## CaMgGe in Pnma, Tm on Ca's site
r2SCAN with HSE06 band edges results
remark: further charges may be stable; 4f levels left out
E(+1/0) - E_VBM: 0.28 eV
E_CBM - E(+1/0): 0.01 eV

## NaNiMoO5F in P-1, no spin
r2SCAN+U results
E_form: -1.52 eV per atom

## Li3S3ScTe3Y2 in P31m
HLE16 results
orientationally averaged electronic relative permittivity ε_r,∞: 5.643
direction-averaged n(0): 2.375

## Ga2GeNa2Sn in P-6m2
SevenNet-l3i5 (machine-learned potential) results
remark: without LO-TO splitting
ω_max(Γ): 187 cm⁻¹

## intermetallic Ti3MoMn4 in Im-3m
r2SCAN results
ρ: 7.28 g/cm^3
cohesive energy per atom: 4.15 eV per atom
DOS at E_F: 0.58 per eV per atom

## intermetallic BaAu2In in R-3m
r2SCAN results
occupation n_5p per In atom: 2.6
occupied In 5p band center relative to the Fermi level: -2.83 eV

## intermetallic SrIn5Ga2 in Immm
r2SCAN results
occupation n_4p per Ga atom: 2.2
occupied Ga 4p band center relative to the Fermi level: -3.24 eV

## FGT (Fe3GeTe2) in P63/mmc, two-dimensional structure, thickness 1 layer
r2SCAN+rVV10 results
cleavage energy: 0.43 J/m²

## scandium ruthenium rhodium antimonide ScRuRhSb in F-43m
r2SCAN results
total magnetic moment per atom: 0.25 μB per atom

## Si3CGe2 in C2221, Sn substituting for C, 1 in 4
r2SCANh results
theoretical widest gap in the density of states around E_F: 0.416 eV
theoretical energy of the lowest unoccupied state relative to the highest occupied state: 0.416 eV

## AsLa2O2PPd2 in P4mm, neutral La monovacancy (site 1 of 2), 32-atom cell, μ_i = μ_i(pure element)
optB86b-vdW results
remark: doubtful: it includes the strain energy of another functional's geometry
defect formation enthalpy ΔH_f: 7.13 eV

## radium copper bromide Ra2CuBr6 in P21/c
r2SCAN+U+rVV10 results
formation energy relative to the convex hull: 19 meV/atom
ρ: 5.55 g/cm^3
SOC-corrected formation energy: -1.800 eV per atom

## barium tin iridium oxide BaSnIr2O6 in C2/m
r2SCAN results
ρ: 7.75 g/cm^3
formation energy with respect to competing phases: 133 meV/atom
cohesive energy per atom: 5.18 eV per atom

## BaNi3Al2 in P6/mmm
r2SCAN results
E_form: -0.27 eV per atom

## WTiSiGe3 in Amm2
PET-OMat-S (machine-learned potential) results
remark: without LO-TO splitting
ω_max(Γ): 276 cm⁻¹

## sodium calcium ruthenium oxide NaCa3RuO6 in R-3c, T/K = 600
r2SCAN results
median mean free path of heat carriers: 9.5 nm
median velocity of the phonons responsible for heat conduction: 3.5 km s⁻¹
median relaxation time τ of the heat carriers: 2.1 ps

## CoCrGa2Ir2Ti2 in P-4m2
r2SCAN results
D(E_F): 0.15 per eV per atom

## InMg2N4Sb in Pmn21
r2SCAN results
ρ: 5.09 g/cm^3
formation energy with respect to competing phases: 7 meV/atom
cohesive energy per atom: 3.89 eV per atom

## zirconium phosphide Zr3P in Pnma
r2SCAN results
worst-axis resistivity scaling figure of merit ρ_0 × λ: 26.4 ×10⁻¹⁶ Ω m²

## Cd2Pb2S3Te in Pm, Pb-site Ga (4-fold site), 1 of 8 replaced
r2SCAN results
a-axis length: 7.226 angstrom
b-axis lattice constant: 4.280 angstrom
cell parameter along the c axis: 7.653 angstrom
mean dopant-site bond length (CN = 4): 2.441 angstrom
volumetric strain based on volume per atom: -2.537 %

## intermetallic GdRhIn2(100) surface in Cmcm, GdRhIn2 termination above GdRhIn2
r2SCAN results
electron work function: 4.03 eV

## barium nickel telluride BaNiTe3 in Cmcm
r2SCAN results
E_form: -0.80 eV per atom

## GdTeCl in P4/nmm
r2SCAN+rVV10 results
mean atomic volume: 25.7 A^3/atom

## intermetallic SrRh2Sn2 in P4/nmm
r2SCAN results
reflectance (λ = 450 nm): 48 %
reflectance (λ = 550 nm): 55 %
reflectance (λ = 633 nm): 58 %
reflectance (λ = 650 nm): 60 %